DFT results

| formula | space group | system | method | remark | result | experiment |
|---|---|---|---|---|---|---|
| Sr8NiFe6RhO24 | No. 221 | - | r2SCAN, quasi-harmonic to first order, at constant pressure, with the electrons' part, if any | - | r2SCAN isobaric heat capacity at 300 K 864 J/(mol K) | - |
| Ba2MgZn4Al3 intermetallic | No. 115 | - | r2SCAN | - | distance to the convex hull 35 meV atom⁻¹; cohesive energy (E_coh) 2.47 eV atom⁻¹; electronic density of states at the Fermi level N(E_F) 0.45 per eV per atom; band value of the electronic specific heat coefficient 10.6 mJ/(mol K²); volumetric mass density 4.58 g/cm³ | - |
| TaNiB (tantalum nickel boride) | No. 63 | at 2 GPa | PBEsol+DMFT | - | Sommerfeld coefficient 3.006 mJ/(mol K²) | - |
| CaPd4Bi2 intermetallic | No. 136 | - | r2SCAN | - | distance to the convex hull 45 meV atom⁻¹; cohesive energy (E_coh) 3.74 eV atom⁻¹; electronic density of states at the Fermi level N(E_F) 0.39 per eV per atom; band value of the electronic specific heat coefficient 6.37 mJ/(mol K²); volumetric mass density 10.1 g/cm³; ΔH_f (incl. SOC) -0.412 eV atom⁻¹ | - |
| RuIr7 intermetallic | No. 225 | - | PBEsol+DMFT | - | Sommerfeld coefficient 16.952 mJ/(mol K²) | - |
| TmZn intermetallic | No. 221 | - | r2SCAN | - | distance to the convex hull 0.0 meV atom⁻¹; electronic density of states at the Fermi level N(E_F) 0.74 per eV per atom; band value of the electronic specific heat coefficient 3.48 mJ/(mol K²); volumetric mass density 9.15 g/cm³ | - |
| IrCo4Ni2 intermetallic | No. 160 | - | PBEsol+DMFT | - | Sommerfeld coefficient 115.92 mJ/(mol K²) | - |
| silicon ditelluride (SiTe2) | No. 122 | - | PBEsol | - | lowest zone-centre optic mode frequency (negative when imaginary) 39.44 cm⁻¹; Cp (300 K) 69.30 J/(mol K); entropy (298.15 K) 123.57 J/(mol K) | - |
| CaO | P63/mmc | - | PET-OMAD-S (machine-learned potential) | - | entropy (298.15 K) 40.96 J/(mol K) | CaO (Fm-3m): standard entropy = 39.75 J/(mol K) |
| LaRuIrB2 (lanthanum ruthenium iridium boride) | No. 119 | - | PBEsol+DMFT | - | Sommerfeld coefficient 2.630 mJ/(mol K²) | - |
| CrFe5 intermetallic | No. 12 | - | r2SCAN | - | distance to the convex hull 51 meV atom⁻¹; cohesive energy (E_coh) 4.42 eV atom⁻¹; electronic density of states at the Fermi level N(E_F) 0.55 per eV per atom; band value of the electronic specific heat coefficient 7.68 mJ/(mol K²); volumetric mass density 7.74 g/cm³ | - |
| K4Ce3HfS8 (potassium cerium hafnium sulfide) | No. 166 | - | r2SCAN+rVV10 | - | distance to the convex hull 43 meV atom⁻¹; cohesive energy (E_coh) 5.00 eV atom⁻¹; electronic density of states at the Fermi level N(E_F) 0.43 per eV per atom; band value of the electronic specific heat coefficient 16.3 mJ/(mol K²); volumetric mass density 3.99 g/cm³ | - |
| CaRh2Ga2 | I4/mmm | - | r2SCAN | - | distance to the convex hull 0.0 meV atom⁻¹; cohesive energy (E_coh) 4.51 eV atom⁻¹; electronic density of states at the Fermi level N(E_F) 0.25 per eV per atom; band value of the electronic specific heat coefficient 2.90 mJ/(mol K²); volumetric mass density 7.06 g/cm³ | - |
| CuBe2BS4 | I-42m | - | r2SCAN, harmonic, at constant volume | - | harmonic heat capacity at 298 K by r2SCAN 149.6 J/(mol K) | - |
| Sc2AuZn intermetallic | No. 123 | - | r2SCAN | - | distance to the convex hull 0.0 meV atom⁻¹; cohesive energy (E_coh) 3.89 eV atom⁻¹; electronic density of states at the Fermi level N(E_F) 0.39 per eV per atom; band value of the electronic specific heat coefficient 3.68 mJ/(mol K²); volumetric mass density 7.75 g/cm³; ΔH_f (incl. SOC) -0.672 eV atom⁻¹ | - |
| amorphous Se0.64Sb0.2Ge0.16 | - | - | r2SCAN+rVV10 | a learned potential made the glass | S_vib(300 K) 5.08 k_B per atom; ZPE 25.5 meV atom⁻¹ | - |